Crystal  Symmetry  Functional  Square root of the per-axis mean-square displacement (MSD) of Nd at 0 K [Å]  Square root of the per-axis mean-square displacement (MSD) of S at 0 K [Å]  Square root of the per-axis mean-square displacement (MSD) of Br at 0 K [Å]
BrNdS  P2$_1$/c, No. 14  r2SCAN+rVV10  0.036  0.052  0.051